{"formula": "sodium strontium arsenide (NaSrAs)", "sg": "P6̄2m", "xc": "r2SCAN+rVV10", "total magnetic moment [μB per formula unit]": 0.00}
{"formula": "scandium gallium fluoride (ScGaF₆)", "sg": "R3̄", "xc": "r2SCAN", "total magnetic moment [μB per formula unit]": 0.00}
{"formula": "ZrNb2N", "sg": "P4/nmm", "xc": "r2SCAN", "total magnetic moment [μB per formula unit]": 0.00}
{"formula": "MgRh₇ intermetallic", "sg": "Fm3̄m", "xc": "r2SCAN", "total magnetic moment [μB per formula unit]": 0.00}
{"formula": "cesium scandium ruthenium telluride (CsSc₄Ru₂Te₂)", "sg": "P4/mmm", "xc": "PBE", "total magnetic moment [μB per formula unit]": 0.00}
{"formula": "KTl5S3", "sg": "Pnma", "xc": "r2SCAN+rVV10", "total magnetic moment [μB per formula unit]": 0.00}
{"formula": "titanium niobium sulfide (TiNbS)", "sg": "P4/nmm", "xc": "r2SCAN", "total magnetic moment [μB per formula unit]": 0.00}
{"formula": "BaNi2Cu", "sg": "R3m", "xc": "r2SCAN", "total magnetic moment [μB per formula unit]": 0.57}
{"formula": "GaSCl", "sg": "Pnma", "xc": "r2SCAN+rVV10", "total magnetic moment [μB per formula unit]": 0.00}
{"formula": "silver indium tin selenide (AgInSnSe₄)", "sg": "I4̄", "xc": "HSE06+D3", "total magnetic moment [μB per formula unit]": 0.00}
{"formula": "RuB2", "sg": "Pnma", "xc": "r2SCAN+rVV10", "total magnetic moment [μB per formula unit]": 0.00}
{"formula": "bismuth iron oxide", "sg": "R3m", "xc": "PBEsol", "remark": "other calculations of this phase find no net moment", "total magnetic moment [μB per formula unit]": 3.22}
{"formula": "Nb₃InTe₂I₆", "sg": "P3m1", "xc": "r2SCAN+rVV10", "total magnetic moment [μB per formula unit]": 0.00}
{"formula": "bismuth ruthenium aluminum oxide (Bi₂RuAlO₆)", "sg": "R3̄", "xc": "vdW-DF-C09", "remark": "another spin order may be lower", "total magnetic moment [μB per formula unit]": 0.99}
{"formula": "SmRh2InBi", "sg": "I4mm", "xc": "PBEsol", "remark": "another spin order may be lower", "total magnetic moment [μB per formula unit]": 5.95}
{"formula": "ScNi₉Sn₂ intermetallic", "sg": "P4/mmm", "xc": "r2SCAN", "total magnetic moment [μB per formula unit]": 0.92}
{"formula": "LaPd", "sg": "Cmcm", "xc": "r2SCAN", "total magnetic moment [μB per formula unit]": 0.00}
{"formula": "Al₂Ga₃Cu₃P₂Se₆", "sg": "I4̄3m", "xc": "r2SCAN+rVV10", "total magnetic moment [μB per formula unit]": 0.00}
{"formula": "scandium sesquiselenide", "sg": "Fddd", "xc": "r2SCAN", "total magnetic moment [μB per formula unit]": 0.00}
{"formula": "CrPtS4", "sg": "P2/m", "xc": "PBE", "remark": "another spin order may be lower", "total magnetic moment [μB per formula unit]": 2.49}
{"formula": "manganese tin oxide (MnSn₂O₅)", "sg": "Cmcm", "xc": "PBE+U", "total magnetic moment [μB per formula unit]": 0.00}
{"formula": "ScCuBe", "sg": "P-6m2", "xc": "r2SCAN", "total magnetic moment [μB per formula unit]": 0.00}
{"formula": "FeNi4Zn3", "sg": "P4/mmm", "xc": "PBEsol", "remark": "other calculations of this phase find no net moment", "total magnetic moment [μB per formula unit]": 3.25}
{"formula": "InO₂H₂F", "sg": "P2₁", "xc": "HSE06+D3", "total magnetic moment [μB per formula unit]": 0.00}
{"formula": "copper molybdenum oxide (Cu₃MoO₃)", "sg": "Amm2", "xc": "r2SCAN", "total magnetic moment [μB per formula unit]": 0.00}
{"formula": "protactinium hydride (PaH)", "sg": "Fm3̄m", "xc": "PBEsol", "total magnetic moment [μB per formula unit]": 0.00}
{"formula": "AsTe₂", "sg": "C2", "xc": "r2SCAN+rVV10", "total magnetic moment [μB per formula unit]": 0.00}
{"formula": "beryllium imide", "sg": "Pmn2₁", "xc": "r2SCAN", "total magnetic moment [μB per formula unit]": 0.00}
{"formula": "MnCo₂Pd₉ intermetallic", "sg": "P4/mmm", "xc": "HSE03", "remark": "another spin order may be lower", "total magnetic moment [μB per formula unit]": 11.95}
{"formula": "cobalt iron titanium oxide (CoFeTiO₅)", "sg": "Cm", "xc": "PBEsol", "total magnetic moment [μB per formula unit]": 0.00}
{"formula": "MnNaAsO₄", "sg": "Pnma", "xc": "r2SCAN", "total magnetic moment [μB per formula unit]": 0.00}
{"formula": "scandium beryllium carbide (ScBe₂C₂)", "sg": "P3̄m1", "xc": "optB86b-vdW", "total magnetic moment [μB per formula unit]": 0.00}